With LDA, we obtain for MgHfIrTl (F-43m) (on the lattice of MgHfIrAl) a computed band gap of 0.91 eV. With GW (G₀W₀@HSE06), we obtain for C<sub>8</sub>H<sub>6</sub>F<sub>3</sub>NO (No. 2) (at 4.5 GPa) a computed direct gap E<sub>g</sub>,dir of 5.685 eV. With r²SCAN+rVV10, we obtain for Sr<sub>4</sub>PtAsO (No. 107) an Im ε<sub>inter</sub> at ħω = 3 eV of 11 and an Im ε<sub>inter</sub> at ħω = 5 eV of 5.2. Calculations on Va<sub>S</sub> in Cd<sub>3</sub>Se<sub>2</sub>S (No. 9) with r²SCAN+rVV10 with HSE06 band edges (remark: further charges may be stable) yield a (0/2+) transition level above the valence band of 0.92 eV and a (0/2+) transition level below the conduction band of 0.77 eV. Calculations on InGaAl8As4Bi6 (Pm) with GGA-PBEsol yield a computed band gap of 0.00 eV. Calculations on N<sub>Se</sub> in AgAlSiSe<sub>4</sub> (No. 82) with r²SCAN+rVV10 with HSE06 band edges (remark: further charges may be stable) yield a (1-/0) acceptor level above the valence band of 0.42 eV and a (1-/0) acceptor level below the conduction band of 2.52 eV. With r²SCAN, we obtain for Co<sub>5</sub>Ni (No. 189) a bulk modulus of 229 GPa. With PET-MAD-S 1.6 (machine-learned potential), we obtain for Ti<sub>2</sub>ZnIn (No. 123) (remark: without LO-TO splitting) a maximum zone-center phonon frequency (no LO-TO splitting) of 282 cm⁻¹. With r²SCAN, we obtain for Y<sub>2</sub>NbPt<sub>4</sub>Ge<sub>3</sub> (No. 115) a computed fundamental gap including spin–orbit effects of 0.00 eV. With HSE, we obtain for Dy<sub>Ca</sub> in two-layer pseudowollastonite (CaSiO<sub>3</sub>) (8f (0.09, 0.24, 0.5)) (remark: 4f levels left out) a (1-/1+) transition level above the valence band of 5.73 eV and a (1-/1+) transition level below the conduction band of 0.81 eV. With r²SCAN+rVV10, we obtain for non-crystalline Al<sub>0.55</sub>Hf<sub>0.18</sub>La<sub>0.16</sub>Ti<sub>0.11</sub>O<sub>1.65</sub> (remark: a learned potential made the glass) a site-averaged Al Born charge of 2.86 e, a site-averaged Hf Born charge of 4.68 e, a site-averaged La Born charge of 4.15 e, a site-averaged O Born charge of -2.17 e and a site-averaged Ti Born charge of 4.41 e. With r²SCAN, we obtain for Dy3Ir3Ga8 (Immm) a shear modulus of 61.4 GPa, a Young's modulus of elasticity of 156 GPa, a Poisson's ratio (μ) of 0.27, a density of 10.8 g/cm^3, an inverse volume compressibility of 111 GPa and a universal anisotropy index (5G_V/G<sub>R</sub> + K<sub>V</sub>/K<sub>R</sub> − 6) of 0.19. Calculations on chalcopyrite CuAlTe<sub>2</sub> with HSE06+D3 yield a computed band gap of 2.26 eV. In experiments on CuAlTe2 (I-42d), the band gap is 2.06 eV (chalcopyrite, 300 K). With r²SCAN, we obtain for LaMoN<sub>3</sub> (No. 161) (calculated at 600 K) an a-axis phonon thermal conductivity κ<sub>ph</sub> of 3.1 W/mK, a b-direction phonon thermal conductivity k<sub>ph</sub> of 3.1 W/mK and a κ<sub>L</sub> along c of 2.7 W/mK. With r²SCAN+SOC, we obtain for hole transport in YRh<sub>3</sub>Si<sub>2</sub> (No. 191) (remark: The undoped crystal's own electrons and holes change the coefficient by 10 μV/K or more up to 10²¹ per cm³ at 300 K, up to 10²¹ at 600 K and up to 10²¹ at 900 K, and the second set's often at heavier doping and lower temperature too. Those values, of which some even have their sign reversed, hang on the overlap, and on giving electrons and holes the same relaxation time. HSE06 gives these bands no gap) a Seebeck coefficient S at T = 600 K and doping concentration 1e+18 cm⁻³ of -6 uV/K, a Seebeck coefficient S at T = 600 K and doping concentration 1e+19 cm⁻³ of -5 uV/K, a Seebeck coefficient S at T = 600 K and doping concentration 1e+20 cm⁻³ of -5 uV/K and a Seebeck coefficient S at T = 600 K and doping concentration 1e+21 cm⁻³ of -2 uV/K. With r²SCAN, we obtain for a (001) slab of PtS-type PtO a surface energy γ of 1.14 J m-2. Calculations on hexagonal Laves phase MgIr<sub>2</sub> with r²SCAN yield an a-axis plasma energy of 4.8 eV and a c-axis plasma frequency of 4.2 eV. Calculations on a random substitutional alloy of CdMgSe (Cd fraction 0.114) (No. 216) with r²SCAN+rVV10 yield a formation enthalpy of -1.37 eV atom⁻¹. With r²SCAN+rVV10, we obtain for K<sub>2</sub>YAcTe<sub>4</sub> (No. 10) an electron mass 3° off the a-axis of 0.47 m_0, a b-axis electron effective mass of 0.48 m_0 and a conduction-band effective mass at 3° from the normal to the (001) plane of 0.82 m_0. With r²SCAN, we obtain for ScZr3N4 (Pm-3m) a shear modulus of 170 GPa and a Young's modulus of elasticity of 418 GPa. With GGA-PBEsol, we obtain for LaHf<sub>2</sub>Al<sub>4</sub> (No. 139) (in the LaNb<sub>2</sub>Al<sub>4</sub> lattice) a near-Fermi-level density of states (DOS, window half-width ≈ 0.2 eV) of 0.884 states/eV per atom. Calculations on BaRu4Si4 (P42/n) with r²SCAN yield an average Bader charge of Ba of 1.27 e, an average Bader charge of Ru of -0.87 e and an average Bader charge of Si of 0.55 e. Calculations on the W<sub>3</sub>Al/a-ZrO<sub>2</sub> interface with r²SCAN with HSE06 band edges (remark: a learned potential made the glass; doubtful) yield a barrier height Φ<sub>Bp</sub> of 3.94 eV. Calculations on Fe<sub>3</sub>Co<sub>3</sub>Ni (No. 107) with SevenNet-l3i5 (machine-learned potential) (remark: doubtful: it relaxed to a cell whose proportions differ from the given one's by over 8%) yield a bulk modulus of 321 GPa. Calculations on CaC2-type SrC<sub>2</sub> (-0.5% isotropic strain within the (100) plane) with r²SCAN yield a ΔE vs. the undeformed cell of 0.467 meV/atom and a mean biaxial stress (tension positive) of -0.719 GPa. With HSE, we obtain for a (001) slab of ScGaO<sub>3</sub> (No. 15) (5.3 Å thin film) a computed band gap of 4.63 eV. Calculations on Ir<sub>4</sub>GeSi (No. 123) (in the Ni<sub>4</sub>GeSi lattice) with r²SCAN yield a lowest zone-centre optic mode frequency (negative when imaginary) of 129.5 cm⁻¹. With PBEsol+SOC, we obtain for Fe2Al3 (P-3m1) (remark: not the ground state) a near-Fermi-level density of states (DOS, window half-width ≈ 0.2 eV) of 0.761 states/eV per atom, a maximum local spin moment of 1.830 μ_B and a magnitude of the largest atomic orbital magnetic moment of 0.073 μ_B. Calculations on Fe<sub>5</sub>O<sub>2</sub>F<sub>8</sub> (No. 14) with r²SCAN+U yield a magnetization M of 0.13 μB/atom. Calculations on CaBiO<sub>3</sub> (No. 146) with HSE06+SOC yield a Seebeck coefficient S<sub>a</sub> of the undoped material at 900 K of -517 uV/K and an intrinsic Seebeck coefficient along the c axis at 900 K of -174 uV/K. Calculations on Y<sub>3</sub>AgCuAuTe<sub>6</sub> (No. 1) with Boltzmann equation in r²SCAN yield a mean phonon Γ/ω at 300 K (r2SCAN BTE) of 8.34 %. With r²SCAN+rVV10, we obtain for 1T-Ta<sub>2</sub>CS<sub>2</sub> (No. 164) an electric field gradient V<sub>zz</sub> at S of -1.71 ×10²¹ V/m², a S quadrupolar asymmetry parameter η<sub>Q</sub> of 0.00, an absolute value of the nuclear quadrupole coupling constant of sulfur of 2.86 MHz and a frequency of the uppermost S NQR line of 1.43 MHz.